1. LiV4Ru5 (P4/mmm): r²SCAN ΔH<sub>f</sub> -0.28 eV per atom
2. Cd<sub>2</sub>Mn (Immm, orthorhombic): r²SCAN ΔH<sub>f</sub> 0.09 eV per atom
3. NiZn<sub>2</sub>O<sub>4</sub> (Imma, orthorhombic): r2SCAN+U ΔH<sub>f</sub> -1.27 eV per atom
4. AmRbO<sub>2</sub> (P6<sub>3</sub>/mmc, hexagonal): r²SCAN ΔH<sub>f</sub> -2.54 eV per atom
5. Hf<sub>2</sub>GeN<sub>4</sub> (Pnma, orthorhombic): HSE ΔH<sub>f</sub> -1.16 eV per atom
6. Cd4HgSe5 (R3m): vdW-DF3-opt1 ΔH<sub>f</sub> -0.47 eV per atom
7. SrN (C2/m, monoclinic): r²SCAN ΔH<sub>f</sub> -0.68 eV per atom
8. FeNiRbF<sub>6</sub> (P312, trigonal): r2SCAN+U ΔH<sub>f</sub> -2.64 eV per atom
9. Pb<sub>2</sub>Na<sub>2</sub>O<sub>3</sub> (C2/m, monoclinic): r2SCAN+rVV10 ΔH<sub>f</sub> -1.38 eV per atom
10. V<sub>4</sub>O<sub>5</sub>F<sub>7</sub> (P1, triclinic): r2SCAN+U ΔH<sub>f</sub> -2.76 eV per atom
11. Mg2Si5N8 (Pmn21): r²SCAN ΔH<sub>f</sub> -1.20 eV per atom
12. B82-AlZr<sub>2</sub>: r²SCAN ΔH<sub>f</sub> -0.39 eV per atom
13. Ni<sub>2</sub>Rh<sub>5</sub> (I4/mmm, tetragonal): GGA-PBEsol ΔH<sub>f</sub> 0.03 eV per atom
14. Zn<sub>2</sub>MgSe<sub>2</sub>Te (Cm, monoclinic): HSE ΔH<sub>f</sub> -0.94 eV per atom
15. MoWRu2Ni4Si10 (C2): OFR2 (remark: doubtful: it includes the strain energy of another functional's geometry) ΔH<sub>f</sub> -0.26 eV per atom
16. MnRhO<sub>5</sub>Se (P2<sub>1</sub>/c, monoclinic): r2SCAN+U+rVV10 ΔH<sub>f</sub> -1.26 eV per atom
17. RuCa<sub>6</sub>O<sub>8</sub> (Fm-3m, cubic): r²SCAN ΔH<sub>f</sub> -2.83 eV per atom
18. Sc<sub>2</sub>Ni<sub>2</sub>O<sub>7</sub> (Fd-3m, cubic): r2SCAN+U ΔH<sub>f</sub> -2.21 eV per atom
19. CuNi<sub>2</sub>Mo (I4/mmm, tetragonal): GGA-PBEsol ΔH<sub>f</sub> 0.06 eV per atom
20. V4Rh3Ir2 (C2/m): r²SCAN ΔH<sub>f</sub> -0.45 eV per atom
21. Sc<sub>8</sub>CTe<sub>4</sub>S<sub>3</sub> (R-3m, rhombohedral): r²SCAN ΔH<sub>f</sub> -1.56 eV per atom
22. melonite (NiTe<sub>2</sub>): r²SCAN ΔH<sub>f</sub> -0.23 eV per atom; vs experiment: formation enthalpy -21 kcal/mol (298 K)
23. Hf3NiP2 (Pnma): r²SCAN ΔH<sub>f</sub> -1.13 eV per atom
24. PbCaSn2O6 (P4/mmm): r²SCAN ΔH<sub>f</sub> -1.97 eV per atom
25. Pd<sub>3</sub>Ni<sub>4</sub>Co<sub>2</sub> (C2/m, monoclinic): r²SCAN ΔH<sub>f</sub> 0.04 eV per atom
26. Pd<sub>6</sub>Fe<sub>2</sub>V (Fmmm, orthorhombic): r²SCAN (remark: doubtful) ΔH<sub>f</sub> -0.24 eV per atom
27. Ga<sub>3</sub>ZnPr (I4mm, tetragonal): r²SCAN ΔH<sub>f</sub> -0.54 eV per atom
28. ReOF<sub>4</sub> (C2/c, monoclinic): r2SCAN+rVV10 ΔH<sub>f</sub> -2.28 eV per atom
29. CaLaMgAg (P4mm): r²SCAN ΔH<sub>f</sub> -0.18 eV per atom
30. PtIrNb<sub>6</sub> (Pm-3, cubic): r²SCAN ΔH<sub>f</sub> -0.47 eV per atom
31. Ti2VSi2 (P4/mbm): SevenNet-0 (machine-learned potential) ΔH<sub>f</sub> -0.76 eV per atom
32. Ta<sub>3</sub>CSe<sub>3</sub> (R-3, rhombohedral), ultrathin sheet, 1L nanosheet: r²SCAN (remark: doubtful: it includes the strain energy of another functional's geometry) ΔH<sub>f</sub> -0.80 eV per atom